Simulation summary

Compound & Symmetry & Theory & Hole DOS mass m$_{dh}$ [m_e] & 300 K effective density of valence-band states N$_V$ [cm^-3] & ΔE(VB1–VB2) [eV] \\
\hline
C$_{12}$H$_{12}$BN$_8$O$_4$PbRe & No. 2 & r²SCAN+rVV10 & 6.3 & 4e+20 & 0.09 \\
C$_{26}$H$_{22}$Bi$_2$Br$_6$S$_4$ & No. 2 & r²SCAN+rVV10 & 9.2 & 7e+20 & 0.35 \\